Bi₂ZrCa in R3̄m by r2SCAN+rVV10 => wavelength (dip in reflectance) 580 nm, reflectance (dip in reflectance) 32 %
Y8CO4N3 in R-3m by r2SCAN => wavelength (dip in reflectance) 550 nm, reflectance (dip in reflectance) 4 %
zincblende BiIn by r2SCAN+rVV10 => wavelength (dip in reflectance) 480 nm, reflectance (dip in reflectance) 36 %
Sn₂AuMgSr in I4̄m2 by r2SCAN => wavelength (dip in reflectance) 610 nm, reflectance (dip in reflectance) 45 %
Rb₂NaC₂O₆ in R3̄m by r2SCAN => wavelength (dip in reflectance) 560 nm, reflectance (dip in reflectance) 1 %
Sc3Zr3RuTe2 in P-62m by r2SCAN => wavelength (dip in reflectance) 480 nm, reflectance (dip in reflectance) 45 %
PtPd₅Sc₆ in Immm by r2SCAN => wavelength (dip in reflectance) 440 nm, reflectance (dip in reflectance) 19 %
InZnBa in P6̄m2 by r2SCAN => wavelength (dip in reflectance) 490 nm, reflectance (dip in reflectance) 35 %
CaRu4P3 in P4/mmm by r2SCAN => wavelength (dip in reflectance) 560 nm, reflectance (dip in reflectance) 39 %
AlRuCoNb in F4̄3m by r2SCAN => wavelength (dip in reflectance) 630 nm, reflectance (dip in reflectance) 46 %
InMgLa₂ in Pmmm by r2SCAN => wavelength (dip in reflectance) 740 nm, reflectance (dip in reflectance) 55 %
SnPdBiO₆ in P3̄1c by r2SCAN => wavelength (dip in reflectance) 480 nm, reflectance (dip in reflectance) 19 %
Cs2InSbI6 in R-3 by r2SCAN+rVV10 => wavelength (dip in reflectance) 500 nm, reflectance (dip in reflectance) 10 %
Mn₃LiS₄F₂ in P3̄m1 by r2SCAN+rVV10 => wavelength (dip in reflectance) 530 nm, reflectance (dip in reflectance) 23 %
Sc₂SeBr₂ in R3̄m by r2SCAN+rVV10 => wavelength (dip in reflectance) 430 nm, reflectance (dip in reflectance) 3 %
YRhSn2 in Cmcm by r2SCAN => wavelength (dip in reflectance) 440 nm, reflectance (dip in reflectance) 43 %
ZnZrGe₂ in P4/nmm by r2SCAN => wavelength (dip in reflectance) 430 nm, reflectance (dip in reflectance) 51 %
Mg3NiSi3 in C2/m by r2SCAN => wavelength (dip in reflectance) 610 nm, reflectance (dip in reflectance) 43 %
Ga₄NbTi₂ in I4/mmm by r2SCAN => wavelength (dip in reflectance) 420 nm, reflectance (dip in reflectance) 42 %
AuAg₂Te₃ in Immm by r2SCAN => wavelength (dip in reflectance) 530 nm, reflectance (dip in reflectance) 20 %
SnMg₂₃Y₆ in Fm3̄m by r2SCAN => wavelength (dip in reflectance) 670 nm, reflectance (dip in reflectance) 60 %
AlZn₂La₃ in P3̄m1 by r2SCAN => wavelength (dip in reflectance) 620 nm, reflectance (dip in reflectance) 58 %
RuZr₄Sc in C2/m by r2SCAN => wavelength (dip in reflectance) 540 nm, reflectance (dip in reflectance) 53 %
Ti3TaW in C2/m by r2SCAN => wavelength (dip in reflectance) 440 nm, reflectance (dip in reflectance) 47 %